[r2SCAN] NbRhPtPd (I-4m2), neutral Rh vacancy, 32-atom cell, from the pure elements: ΔE_f = 2.02 eV
[r²SCAN+rVV10] AlGaAs2(100) (P-4m2) [zincblende (110)]/HfO2(110) (Fm-3m) interface: work of separation (WoS) = 1.25 J m-2, smallest cross-interface atomic separation = 1.71 Å, interfacial dipole = 2.54 eV
[r²SCAN+rVV10] chalcopyrite cadmium tin diphosphide(110) slab (#122), CdSnP2 termination above CdSnP2, from the bulk band edges: surface ionization energy = 5.36 eV
[r2SCAN] CaO6TeZr(0001) slab (#163), half a layer of Ca termination above 3 O: γ_surf = 0.76 J m-2
[r²SCAN+rVV10 shifted to the HSE06 gap] C26H34N2O4 (#1): principal refractive index at 589 nm (31° from b) = 1.58, n(589 nm) at 36° from c = 1.73, index of refraction at 589 nm along a principal axis tilted 24° from a = 1.78
[PET-OMat-S (machine-learned potential)] In2N4ScY (#160), uniaxial [0001] strain of -3%: volume per atom = 12.8 Å³ per atom
[r2SCAN] BiInN2Zr4 (#187): reflectance at 450 nm = 52 %, reflectance at 550 nm = 58 %, reflectance at 633 nm = 60 %, reflectance at 650 nm = 58 %
[r²SCAN+rVV10] SiB2O5 (I41/a): volume per atom = 12.1 Å³ per atom
[HSE06] Na(NO3)2(O2) (P-1): maximum absolute site-projected moment within O spheres = 0.41 Bohr magnetons
[r²SCAN shifted to the HSE06 gap] Ag2HfS6Ti2 (#162): long-wavelength refractive index = 4.40, ε_∞ = 19.4, optical constant n at 589 nm = 3.05, long-wavelength birefringence = 1.498, birefringence at 589 nm = 0.776, photon energy hν at the 1 per micron onset of direct absorption = 0.77 eV
[HSE06] BiCoS (#31), +2.25% equibiaxial strain in (010), other strain components zero (remark: without LO-TO splitting): top zone-centre optical mode = 321 1/cm
[r2SCAN] AuHfIr2 (#123): ρλ figure of merit along the worst transport axis = 13.2 ×10⁻¹⁶ Ω m²